Calculated properties

r²SCAN+rVV10 gives orthorhombic K2PdP2 [Cmcm, no. 63] an electron mass (along a) of 0.66 m_e, an electron mass (along c) of 3.2 m_e and an electron mass (along b) of 6.2 m_e.
DFT (r2SCAN) gives SrAg2ZnSn [Imm2] a plasma frequency of 4.88 eV, a rms Fermi velocity of 8.37 ×10⁵ m/s, a resistivity times mean free path of 18.1 ×10⁻¹⁶ Ω m², a lowest plasma frequency of 4.37 eV, a highest plasma frequency of 5.25 eV and a resistivity times mean free path along best axis of 15.8 ×10⁻¹⁶ Ω m².
DFT (r2SCAN) gives Sr2ZnO3 [C2/c] an energy above hull of 10 meV/atom, a cohesive energy of 4.79 eV/atom and a density of 5.30 g/cm³.
DFT (r2SCAN) gives UCo2Ge2 [I4/mmm] a colour CIELAB (L*) of 73, a colour CIELAB (a*) of 1, a colour CIELAB (b*) of 2 and a colour CIELAB (C*) of 3.
DFT (r2SCAN) predicts that tetragonal ZrFe4As2 [P4_2/mnm, no. 136] has a mean Bader charge (Zr) of 1.61 e, a mean Bader charge (Fe) of 0.19 e and a mean Bader charge (As) of -1.18 e.
DFT (r2SCAN) predicts that orthorhombic Gd2GaGe [Amm2, no. 38] has a mean Bader basin volume (Gd) of 20.5 Å³, a mean Bader basin volume (Ga) of 25.9 Å³ and a mean Bader basin volume (Ge) of 28.5 Å³.
DFT (r2SCAN) predicts that monoclinic ZnAl4O7 [C2/c, no. 15] has a static dielectric constant of 17.1.
r²SCAN+U gives orthorhombic perovskite YCoO3 a specific heat at 300 K of 0.481 J/(g K).
r²SCAN+rVV10 gives orthorhombic K3AsSe4 [Pnma, no. 62] an elastic constant (C44) of 9.1 GPa, an elastic constant (C55) of 7.7 GPa and an elastic constant (C66) of 15.2 GPa.
DFT (r2SCAN) gives orthorhombic InGaF6 [Pbcn, no. 60] a theoretical least direct gap of 5.01 eV.
hybrid DFT (HSE06) gives the point defect N_{O} in triclinic Y3BiO7 [P-1, no. 2] (site 2i at 0.3 0.07 0.51) (remark: further charges may be stable) a transition level above valence band (+3/+2) of 1.17 eV, a transition level below conduction band (+3/+2) of 1.88 eV, a transition level above valence band (+2/+1) of 1.41 eV, a transition level below conduction band (+2/+1) of 1.64 eV, a transition level above valence band (+1/0) of 2.00 eV and a transition level below conduction band (+1/0) of 1.05 eV.
DFT (r2SCAN) predicts that orthorhombic NbV4B6 [Cmmm, no. 65] has a shear modulus of 240 GPa, a Young's modulus of 564 GPa, a Poisson ratio of 0.17, a density of 6.01 g/cm³, a hydrostatic bulk modulus of 288 GPa and a universal anisotropy index of 0.11.